First-principles data

Calculations on RuLa2Ca (R-3m) with r²SCAN yield a quadrupole coupling size (La) of 7.34 MHz, a highest NQR line (La) of 1.57 MHz, a field gradient Vzz (Ru) of -1.80 ×10²¹ V/m², a field gradient's asymmetry (Ru) of 0.00, a quadrupole coupling size (Ru) of 20.1 MHz and a highest NQR line (Ru) of 6.02 MHz.
With r²SCAN, we obtain for Sn2ZnMgK4 (C2/m) an electrons per atom (filled shells, Sn 5p) of 4.1 and a band centre from the valence band top (filled shells, Sn 5p) of -1.05 eV.
With r²SCAN, we obtain for Ga2Mn3VC2 (P3m1) a magnetic moment of 0.97 μB per atom.
Calculations on Bi5VZr10 (I422) with r²SCAN yield a mean Bader basin volume (Zr) of 19.0 Å³, a mean Bader basin volume (V) of 19.7 Å³ and a mean Bader basin volume (Bi) of 31.6 Å³.
Calculations on a Ge0.53125Si0.46875/Ge heterostructure (substrate: Ge(001)) with HSE06 + SOC yield an electron barrier from the first layer into the second of 0.305 eV, a hole barrier from the first layer into the second of -0.270 eV, a theoretical first layer's gap of 0.681 eV and a theoretical second layer's gap of 0.716 eV.
Calculations on CuZn2P2O8 (P-1) with r²SCAN shifted to the HSE06 gap yield a refractive index at long wavelengths of 1.72, an electronic permittivity of 2.97, a refractive index at 589 nm of 1.75, a birefringence at long wavelengths of 0.111, a birefringence at 589 nm of 0.129 and a Abbe number of 43.
Calculations on Ni3Hf2Si4 (Cmce) with r²SCAN yield a volume of 13.3 Å³ per atom.
Calculations on Be2SiP2S (I-4m2) with r²SCAN yield a volume of 16.0 Å³ per atom.